First-principles data

tetragonal Ca2Au4ZnSn3 (P-4m2), 119Sn Mössbauer spectrum
functional: r2SCAN
mean isomer shift against CaSnO3 or SnO2: 1.80 mm/s

orthorhombic TlO(OH) (Pmn21)
functional: AFQMC on the volume (with the RPA's size correction)
bulk modulus by AFQMC: 119.4 GPa
volume by AFQMC: 11.08 Å³ per atom
correction by AFQMC to the volume: -1.9 %

monoclinic Zr2NiS4 (Cm), uniaxial [010] strain of -4.5%, laterally clamped
functional: r2SCAN
mean distance to the nearest neighbour: 2.340 Å
shortest distance from Zr to its first shell of neighbours: 2.539 Å
longest distance from Zr to its first shell of neighbours: 2.976 Å

Hf4MnPd (P4/mmm)
functional: r2SCAN + spin-orbit coupling
magnetic anisotropy constant: 6.16 MJ/m³
magnetic anisotropy energy: 4.5 meV per magnetic atom
magnetic anisotropy field: 42 T
magnetic hardness parameter: 7.63
bound on the energy product: 26 kJ/m³
spin magnetisation: 0.36 T

K2NiF4-type calcium orthosilicate, Li at the Ca position (Li(Ca))
functional: r2SCAN with HSE06 band edges
remark: further charges may be stable
zero phonon line (electron capture at charge 0): 5.20 eV
relaxation energy (electron capture at charge 0): 1.15 eV
mean phonon energy (electron capture at charge 0): 72 meV
lower bound on the Huang Rhys factor (electron capture at charge 0): 15.9
classical barrier to nonradiative capture (electron capture at charge 0): 3.58 eV
emission peak if radiative (electron capture at charge 0): 4.05 eV

orthorhombic HfZr2VN4 (Pmmm), in the unit cell of HfZr2NbN4
functional: r2SCAN
mean distance to the nearest neighbour: 2.243 Å
mean distance from the V site to its 6 nearest neighbours: 2.277 Å

monoclinic La4NiAl (P21/m)
functional: r2SCAN
mean Bader basin volume (La): 28.0 Å³
mean Bader basin volume (Ni): 25.3 Å³
mean Bader basin volume (Al): 36.7 Å³

tetragonal Zr3CuZn2 (P4/mmm)
functional: r2SCAN
remark: metallic, and in good metals electrons carry most of the heat
bulk over shear modulus: 3.48
longitudinal sound speed: 4.71 km/s
transverse sound speed: 2.15 km/s
mean sound speed: 2.42 km/s
Debye temperature: 275 K
minimum lattice thermal conductivity: 0.73 W/(m K)

orthorhombic RbBi4S6 (Cmcm)
functional: r2SCAN+rVV10
mean Bader charge (Rb): 0.82 e
mean Bader charge (Bi): 1.24 e
mean Bader charge (S): -0.96 e

orthorhombic Y3RuIn (Fmmm)
functional: r2SCAN
electrons per atom (filled shells, In 5p): 2.5
band centre from the Fermi level (filled shells, In 5p): -2.02 eV

Cs2GeVF6 (Fm-3m)
functional: r2SCAN+U
volume: 17 Å³ per atom

orthorhombic La3LuBiSb3 (Amm2)
functional: GAM
calculated band gap: 0.0 eV

monoclinic LaNb3O9 (C2)
functional: r2SCAN
remark: without LO-TO splitting
highest zone-center phonon frequency: 945 cm⁻¹

orthorhombic potassium triiodomercurate(II) (Pna21)
functional: r2SCAN+rVV10
mean electron effective mass: 0.53 electron masses

monoclinic tungstia (P21/c), F at the O position (F(O)), crystallographic site 4e at (0.02, 0.24, 0.74), synthesis conditions most favoring the defect
functional: r2SCAN with HSE06 band edges
remark: further charges may be stable
formation energy with Fermi level at valence band top (charge +1): -2.84 eV

tetragonal In5Al (P4/mmm)
functional: r2SCAN
states at the Fermi level per eV per atom of its element (In 5s): 0.13
states at the Fermi level per eV per atom of its element (In 5p): 0.27
states at the Fermi level per eV per atom of its element (Al 3p): 0.27

Pb5C4Ge (I-4)
functional: PET-MAD-S 1.6 (machine-learned potential)
formation energy: 1.3 eV per atom

TlTi8Sn7F48 (P4/mmm)
functional: r2SCAN
calculated band gap: 1.4 eV

TiSeS (R3m)
functional: r2SCAN+rVV10
bulk over shear modulus: 2.02
longitudinal sound speed: 3.82 km/s
transverse sound speed: 2.08 km/s
mean sound speed: 2.32 km/s
Debye temperature: 249 K
minimum lattice thermal conductivity: 0.58 W/(m K)

rhombohedral V2GaN (R-3m)
functional: r2SCAN
mean Bader basin volume (V): 9.8 Å³
mean Bader basin volume (Ga): 18.4 Å³
mean Bader basin volume (N): 9.8 Å³

CsCdP3O9 (Pnma), Li on Cd's site
functional: r2SCAN with HSE06 band edges
remark: further charges may be stable
unpaired electrons (charge 0): 1
unpaired electrons (charge -1): 0.00

tetragonal UMnGa5 (P4/mmm)
functional: r2SCAN
nearest neighbours (Mn–Ga): 2.55 Å
nearest neighbours (Ga–Ga): 2.69 Å
nearest neighbours (U–Ga): 3.00 Å

AuInGeSe4 (I-4), on the lattice of AgInGeSe4
functional: HSE06
mean electron effective mass: 0.14 electron masses

Ba3GeSe4 (Pmn21)
functional: r2SCAN+rVV10
energy above hull: 90 meV/atom
cohesive energy: 4.50 eV/atom
density: 4.86 g/cm³

orthorhombic HfZr14Ta (Amm2)
functional: r2SCAN
field gradient Vzz (Hf): -5.56 ×10²¹ V/m²
field gradient's asymmetry (Hf): 0.35
quadrupole coupling size (Hf): 453 MHz
highest NQR line (Hf): 95.9 MHz
field gradient Vzz (Ta): 6.49 ×10²¹ V/m²
field gradient's asymmetry (Ta): 0.97

monoclinic RbTaCl6 (C2/c)
functional: r2SCAN+rVV10
nearest neighbours (Ta–Cl): 2.35 Å
nearest neighbours (Rb–Cl): 3.49 Å

tetragonal La2Pt4Ga3Si (P-4m2)
functional: r2SCAN
absorption of a small sphere in water (400 to 700 nm): 22 μm²/μm³
absorption of a small sphere in water (700 to 1350 nm): 5.7 μm²/μm³

α-AgSbS2 (C2/c), interstitial H, in the growth that favours it most
functional: r2SCAN with HSE06 band edges
formation energy with Fermi level at valence band top (charge +1): 0.15 eV
formation energy with Fermi level at valence band top (charge -1): 2.95 eV

tetragonal CsKH2I4 (I422)
functional: r2SCAN
lowest optical phonon at the zone centre (negative if imaginary): 18.84 cm⁻¹
mean electronic relative permittivity: 3.158
long-wavelength refractive index (mean over directions): 1.777
birefringence (extraordinary less ordinary index): -0.238

hafnon (hafnium(IV) silicate), N at the O position paired with a vacant O site (N(O)–Va(O))
functional: HSE06
metastable transition level above valence band (-1/-2): 6.87 eV
metastable transition level below conduction band (-1/-2): 0.37 eV
metastable transition level above valence band (-2/-3): 6.59 eV
metastable transition level below conduction band (-2/-3): 0.65 eV

tetragonal La2NbAsO8 (I-4m2), +1% (100) biaxial strain
functional: PBEsol
lowest optical phonon at the zone centre (negative if imaginary): 88.35 cm⁻¹
mean electronic relative permittivity: 3.858
long-wavelength refractive index (mean over directions): 1.964

orthorhombic strontium orthoplumbate (Pbam)
functional: r2SCAN
mean electron effective mass: 0.41 electron masses